Calculated properties

compound & symmetry & system & experimental value & functional & remark & result \\
\hline
rhombohedral MgV(CO3)2 & R-3, no. 148 & 600 K & - & r2SCAN+U & - & κL,a 8.5 W/(m K); LTC along the b-axis 8.5 W/(m K); lattice thermal conductivity along the c axis 6.9 W/(m K) \\
orthorhombic Ag3Cu3Sn2 & Pmmm, no. 47 & - & - & PET-OMat-S (machine-learned potential) & - & lowest Γ-point phonon frequency excluding acoustic modes (imaginary reported as negative) 55.33 1/cm \\
Sr3GeI8 & C222 & - & - & r2SCAN+rVV10 & - & electron occupation of the 4s subshell per germanium atom 2.0; barycentre of the filled part of the Ge 4s band referenced to the valence band edge Ev -6.17 eV; electron occupation of the 4p subshell per germanium atom 1.8; electron occupation of the 5p subshell per iodine atom 5.6; barycentre of the filled part of the I 5p band referenced to the valence band edge Ev -1.44 eV \\
triclinic C10H12O3 & P-1, no. 2 & - & - & r2SCAN+rVV10 & - & formation energy relative to the convex hull 153 meV atom⁻¹; crystal binding energy relative to isolated atoms 4.86 eV/atom; ρ 1.44 g/cm3 \\
monoclinic CuTe2Cl & P21/c, no. 14 & - & - & r2SCAN+rVV10 & - & formation energy relative to the convex hull 0.0 meV atom⁻¹; crystal binding energy relative to isolated atoms 2.98 eV/atom; ρ 5.40 g/cm3; energy of formation including the spin-orbit interaction -0.370 eV/atom \\
cubic CaMgRh4 & F-43m, no. 216 & - & - & r2SCAN & - & EFG tensor eigenvalue Vzz for Ca 0.00 ×10²¹ V/m²; EFG tensor eigenvalue Vzz for Mg 0.00 ×10²¹ V/m²; EFG tensor eigenvalue Vzz for Rh 1.69 ×10²¹ V/m²; asymmetry parameter of the electric field gradient at Rh 0.00 \\
trigonal OsTc2O8 & P-3m1, no. 164 & - & - & r2SCAN+rVV10 & - & electron occupation of the 5d subshell per osmium atom 5.7; barycentre of the filled part of the Os 5d band referenced to the valence band edge Ev -3.67 eV; electron occupation of the 4d subshell per technetium atom 4.4; barycentre of the filled part of the Tc 4d band referenced to the valence band edge Ev -6.71 eV; electron occupation of the 2p subshell per oxygen atom 4.7; barycentre of the filled part of the O 2p band referenced to the valence band edge Ev -5.48 eV \\
C22H12N6NiS4 & P-1 & - & - & r2SCAN+rVV10 & - & Bader partial charge averaged over Ni sites 0.63 e; Bader partial charge averaged over C sites 0.24 e; Bader partial charge averaged over N sites -1.32 e; Bader partial charge averaged over H sites 0.18 e; Bader partial charge averaged over S sites -0.06 e \\
Ac(CN2)Cl & P21/m & - & - & r2SCAN & - & Bader partial charge averaged over Ac sites 2.31 e; Bader partial charge averaged over C sites 1.75 e; Bader partial charge averaged over N sites -1.64 e; Bader partial charge averaged over Cl sites -0.79 e \\
cubic NaBr(100)/orthorhombic KNbO3(100) heterointerface & - & - & - & r2SCAN+rVV10 with HSE06 band edges & - & VBO (film − the substrate) 0.278 eV; CBO (film − the substrate) 2.33 eV \\
cubic In4SnS4 & Pa-3, no. 205 & - & In4SnS4 (cubic): density 4.981 g/cm³ (calculated from X-ray cell) & r2SCAN & - & ρ 4.75 g/cm3; formation energy ΔEcp relative to the most competing phases -30 meV atom⁻¹; crystal binding energy relative to isolated atoms 3.40 eV/atom \\
rhombohedral Ga3AlN3P & R3m, no. 160 & +1% equibiaxial strain in (0001) & - & r2SCAN & - & a 6.732 Å; c 8.192 Å; ρ 4.790 g/cm3; ⟨dNN⟩ 2.007 Å; shortest Ga–neighbor distance in the first coordination shell 2.018 Å; maximum first-shell Ga–neighbour separation r_max 2.217 Å \\
rhombohedral AlBPN & R3m, no. 160 & - & - & r2SCAN+rVV10 & - & ρ 3.00 g/cm3; formation energy ΔEcp relative to the most competing phases 186 meV atom⁻¹; crystal binding energy relative to isolated atoms 5.50 eV/atom \\
hexagonal TiFe6Ge4Si2 & P6/mmm, no. 191 & +3% [1-100] uniaxial strain & - & PBEsol+DMFT & - & largest lasting magnetic moment of any d shell in the paramagnetic regime 0.927 μ_B; maximum instantaneous local moment of a d shell 1.884 μ_B; quasiparticle mass enhancement 2.178 \\
orthorhombic Sc2Ni2Pb & Cmmm, no. 65 & (010) face & - & RPBE & on the Sc side of (010), nearest to Sc & dissociative adsorption barrier of gas-phase H2 (RPBE) 0.01 eV; ETS for H2 dissociation in RPBE 0.01 eV \\
orthorhombic La3RuN & Pnma, no. 62 & - & - & r2SCAN & - & Bader partial charge averaged over La sites 1.26 e; Bader partial charge averaged over Ru sites -2.00 e; Bader partial charge averaged over N sites -1.79 e \\
monoclinic OsRuP4 & P2/m, no. 10 & - & - & BLYP & - & effective mass of electrons 0.83 m₀ \\
orthorhombic SrHfO3 & Pnma, no. 62 & N_O, 8d site (0.22, 0.54, 0.72), growth conditions most favorable to the defect & - & r2SCAN with HSE06 band edges & further charges may be stable & E_form at the VBM (q = +3) -2.70 eV; E_form at the VBM (q = +2) -1.58 eV; E_form at the VBM (q = -1) 4.08 eV \\
tetragonal Ca2TiPd3As4 & P-4m2, no. 115 & - & - & r2SCAN + spin-orbit coupling & - & magnetocrystalline anisotropy coefficient -0.018 MJ/m³; magnetocrystalline anisotropy (MCA) -0.022 meV per magnetic atom \\
Pd2Pt & I4/mmm & - & - & r2SCAN + spin-orbit coupling & - & BH_max limit 13 kJ/m³; spin magnetisation 0.26 T \\
Re2P–GaSb(110) interface & - & - & - & r2SCAN with HSE06 band edges & this method failed its lab check & n-type barrier height 0.31 eV; p-type barrier height 0.22 eV \\
tetragonal TiPtZn & P4mm, no. 99 & - & - & r2SCAN+rVV10 & - & D(E) averaged from about 0.2 eV below to about 0.2 eV above EF 0.761 states/eV per atom \\
Ba3Sc4O9 & R-3m & - & - & GW (G0W0 from r2SCAN) & - & calculated band gap Eg 5.5 eV \\
rhombohedral Ca3SeO6 & R-3, no. 148 & - & - & PBEsol & - & volume 12 Å³ per atom \\